First-principles data

Compound; Space group; Case; Method; Remark; Result
monoclinic BiAc2Rb3S6; C2/m; -; r2SCAN shifted to the HSE06 gap+SOC; -; "E_onset (direct absorption, α = 1/μm) 3.20 eV; computed blueshift of the absorption onset from the bandgap 0.02 eV; E_onset (direct absorption, α = 10/μm) 3.20 eV; coefficient of direct absorption for 589 nm light 0.00 per μm; ideal solar conversion efficiency of a 0.5 micron thick PV cell without phonon-assisted absorption 2.8 %"
bcc Au; -; Sb_Au, sublattice concentration 1/32; DFT (r2SCAN); -; "lattice constant a 3.291 Å; mean distance between the dopant and its 8 nearest neighbours 2.884 Å; change in cell volume per atom 1.121 %"
triclinic C8H3B2Br4MnO3; P-1; -; r2SCAN+rVV10 shifted to the HSE06 gap; -; "E_onset (direct absorption, α = 1/μm) 3.93 eV; computed blueshift of the absorption onset from the bandgap 0.04 eV; E_onset (direct absorption, α = 10/μm) 3.98 eV; coefficient of direct absorption for 589 nm light 0.00 per μm; ideal solar conversion efficiency of a 0.5 micron thick PV cell without phonon-assisted absorption 0.1 %"
NbTi3Sb2P2; P3m1; +1.5% uniaxial strain along [0001]; PET-OMat-S (machine-learned potential); without LO-TO splitting; top zone-centre optical mode 407 cm^-1
monoclinic Rh4Mg7Ca3; C2/m; -; DFT (r2SCAN); -; "single-crystal elastic constant C11 91.3 GPa; single-crystal elastic constant C12 50.6 GPa; single-crystal elastic constant C13 37.9 GPa; single-crystal elastic constant C22 88.2 GPa; single-crystal elastic constant C23 47.2 GPa; single-crystal elastic constant C33 89.1 GPa"
SrLa2SnO6; R-3; -4.5% uniaxial strain along [11-20]; hybrid DFT (HSE06); -; computed smallest direct gap 5.962 eV
orthorhombic Zn6Pd5Rh; Cmmm; -; DFT (r2SCAN); -; "ε_1 at 633 nm -5.3; imaginary relative permittivity (2nk) at 633 nm 15"
monoclinic Gd6As2PSb3; C2/m; -; DFT-PBEsol; -; lowest zone-center optical phonon frequency (negative if imaginary) 71.19 cm^-1
monoclinic Al2Sr2BaAs4; C2/m; -; r2SCAN+rVV10; -; mean energy of the filled arsenic 4p states measured from the valence band edge -2.32 eV
tetragonal ordered In0.2Al0.8Sb0.4As0.6; I-4m2; -; DFT-PBEsol; -; "hole conductivity effective mass (directional harmonic mean) 0.155 mₑ; shear modulus (VRH average) 32.09 GPa; VRH-averaged elastic modulus E 81.81 GPa; C11 110.0 GPa; C12 25.89 GPa"
Na2ZnSiSe4; I-4; -; DFT-PBEsol; -; computed VBM–CBM gap 2.1 eV
monoclinic Ag2BaSiTe2Se2; C2; -; r2SCAN+rVV10; -; energy separation ΔE to the next valence band 1.54 eV